Simulation summary

formula & symmetry & theory & result \\
\hline
Bi2In2S5 & P-3m1 & r2SCAN+rVV10 & visible light transmission (VLT) at 10 nm film thickness 32 %; plasmonic figure of merit −ε′/ε″ at 1550 nm 0.00; reflectance at 1550 nm 53 %; difference in reflectivity between polarization directions at a wavelength of 1550 nm 1 points \\
Sr2CuMnO3S & P4/nmm & r2SCAN & visible light transmission (VLT) at 10 nm film thickness 84 %; plasmonic figure of merit −ε′/ε″ at 633 nm 0.00; reflectance at 633 nm 16 %; difference in reflectivity between polarization directions at a wavelength of 633 nm 0 points; mean interband contribution to Im ε between 800 and 2500 nm 2.5; volume-normalized absorption cross-section of a small spherical particle in water, averaged over λ = 700–1350 nm 4.3 μm² per μm³ \\